Calculated properties

LiTbSe2(10-14) surface (R-3m, rhombohedral), outermost layer LiTbSe2, subsurface LiTbSe2, from the bulk band edges; r2SCAN (remark: 4f levels left out); surface ionization potential (IP) 5.23 eV
ZnScInS4(1 1 0) surface (Imma, orthorhombic), outermost layer half a layer of Zn, subsurface ScInS4, from the bulk band edges; HSE06; surface ionization potential (IP) 6.76 eV
SrS2(1 0 1) surface (I4/mcm, tetragonal), outermost layer half a layer of Sr, subsurface S, from the bulk band edges; HSE06; surface ionization potential (IP) 3.97 eV
Tl4V2O7 (P-3m1), (10-11) surface, ending in 2 O over Tl, from the bulk band edges; r2SCAN; surface ionization potential (IP) 5.82 eV
Sc2Te3(0 1 0) surface (Immm, orthorhombic), outermost layer Sc2Te3, subsurface Sc2Te3, from the bulk band edges; r2SCAN+rVV10; surface ionization potential (IP) 4.76 eV